Cs2Fe3SnF12 in R-3m
functional: r2SCAN meta-GGA
remark: another spin order may be lower
net moment: 12.01 μB/formula unit

Co₃Cu in Pmmn
functional: DFT (PBEsol)
remark: another spin order may be lower
total magnetic moment per formula unit: 4.99 μB

Na₅BiO₄ in P1̄
functional: r2SCAN meta-GGA
total magnetization: 0.00 μB per formula unit

MgAu in Fd-3m
functional: DFT (PBE)
magnetic moment: 0.00 μB/formula unit